{"compound": "Sc3Ir3Rh3AlGa2", "space_group": "Imm2", "method": "HSE06", "DOS within ~0.4 eV of E_F [states/eV per atom]": 0.131, "mixing energy relative to ScIrRhGa and ScIrRhAl in the F-43m structure [meV/atom]": -0.964}
{"compound": "Zr4CrBi2", "space_group": "I4/mcm", "method": "r²SCAN + SOC", "orbital moment of Cr for c-axis magnetisation [μB]": -0.015, "Cr orbital moment for magnetization along the a axis [μB]": -0.022}
{"compound": "Rb2V3O8", "space_group": "P4bm", "method": "r²SCAN+U", "remark": "the magnetic order is undecided", "total magnetic moment per atom [Bohr magnetons per atom]": 0.08}
{"compound": "Na3NO4", "space_group": "Pbca", "method": "HSE06", "calculated minimum direct band gap [eV]": 5.91, "calculated band gap including spin-orbit coupling [eV]": 5.91}
{"compound": "MgIn3Sn4", "space_group": "P4/mmm", "method": "r2SCAN", "worst-axis ρ_0λ [×10⁻¹⁶ Ω m²]": 13.4}
{"compound": "FeTiMoO6", "space_group": "P42nm", "method": "r²SCAN+U", "V/N [Å^3/atom]": 10.9}
{"compound": "K2Li2NpO4", "space_group": "C2/m", "method": "r²SCAN+U", "d_NN(Li–O) [Å]": 1.93, "d_NN(Np–O) [Å]": 2.23, "d_NN(K–O) [Å]": 2.82}
{"compound": "monoclinic Ta6S", "method": "r2SCAN", "DOS at E_F [per eV per atom]": 0.55}